Calculated properties

Within r²SCAN+rVV10, ZnAu2Br3Cl [Ima2] is found to have an E<sub>form</sub> of -0.48 eV atom⁻¹.
Within HSE06@PBE, the (100) face of Al<sub>3</sub>AsP<sub>2</sub> [Imm2] (11.8 Å film) is found to have a valence band maximum below the vacuum level of 6.04 eV.
Within r²SCAN+U, CrF<sub>5</sub>K [C2/c] is found to have a largest atomic magnetic moment of 1.61 μ_B, a μ_0M_s of 0.00 T and an E(lowest non-FM order) − E(FM) of -2.6 meV per magnetic atom.
Within DFT (PBEsol), nickel disilicide [Fm-3m] (at 6 GPa) is found to have a softest optical mode frequency at q = 0 (negative if unstable) of 332.3 1/cm, a total EPC strength λ of 0.267 and a conduction-electron mean free path at 300 K of 13.88 nm.
Within r2SCAN meta-GGA, FeKSe<sub>2</sub> [C2/c] is found to have a volume per atom of 28.1 Å³/atom.
A 2D slab of SbScSe<sub>2</sub>Te [R3m] (1 layer) was studied in vdW-DF-cx (remark: doubtful), where its CBM depth below vacuum equals 3.83 eV.
InLi<sub>2</sub>O<sub>4</sub>Tl [I-4m2] was studied in r2SCAN meta-GGA, where its E<sub>form</sub> equals -1.58 eV atom⁻¹.
Within r2SCAN meta-GGA, Pd2CuH2 [I4/mmm] is found to have a frequency of the lowest-lying optic mode at the zone centre of 88 1/cm and a maximum phonon frequency ω<sub>max</sub> at the Gamma point (no NAC) of 706 1/cm.
aluminium tantalate [C2/m] was studied in r2SCAN meta-GGA, where its magnetization M equals 0.00 Bohr magnetons per atom.
BaBrCl<sub>3</sub>Sn [P2<sub>1</sub>/m] was studied in r²SCAN+rVV10, where its volume per atom equals 28.1 Å³/atom.
Within CHGNet 0.3.0 (machine-learned potential), a sheet of GeS is found to have a softest optical mode frequency at q = 0 (negative if unstable) of 55.61 1/cm.
Within r2SCAN meta-GGA, Al<sub>4</sub>MgPt<sub>2</sub> [R-3m] is found to have a crystallographic density D<sub>x</sub> of 7.76 g/cc, a decomposition energy ΔE<sub>d</sub> (compound minus competing phases) of 13 meV atom⁻¹, a cohesive energy per atom of 4.76 eV atom⁻¹ and a density of states at the Fermi level of 0.25 per eV per atom.